DFT results

ScTi₂N₂ (R-3m), spin-orbit: if heavy; r2SCAN; logarithmic average phonon frequency ω_log in r2SCAN, including any spin-orbit correction: 32.3 meV; defect-free London length λL calculated with r2SCAN, including the spin-orbit correction if any: 73 nm; intrinsic coherence length ξ0 (r²SCAN, SOC-corrected where applicable): 714 nm; product λ⟨ω²⟩ of EPC constant and mean square phonon frequency in r2SCAN, with any SOC correction: 600 meV²